According to DFT-r2SCAN, the neutral oxygen vacancy (V<sub>O</sub>) in Ag<sub>2</sub>Cu(NO<sub>3</sub>)<sub>4</sub> (P-1, no. 2) (under O-rich conditions, 2i site with fractional coordinates 0.14, 0.21, 0.92) has a unrelaxed formation energy of 2.07 eV and a change of net moment of 0.0 μB. According to DFT-r2SCAN, the neutral gallium vacancy (V<sub>Ga</sub>) in Ga<sub>3</sub>AlN<sub>4</sub> (P-43m, no. 215) (Ga-rich chemical potentials) has a unrelaxed formation energy of 7.96 eV and a change of net moment of 3 μB. According to r2SCAN+rVV10, the neutral silver vacancy (V<sub>Ag</sub>) in Ag<sub>2</sub>BeSnSe<sub>4</sub> (I-4, no. 82) (under Ag-rich growth conditions, 2a site at x = 0, y = 0, z = 0) has a unrelaxed formation energy of 1.04 eV. According to DFT-r2SCAN, the neutral nickel vacancy (V<sub>Ni</sub>) in CaNi<sub>2</sub>As<sub>2</sub> (I4/mmm, no. 139) (Ni-rich chemical potentials) has a unrelaxed formation energy of 0.37 eV and a change of net moment of 0.0 μB.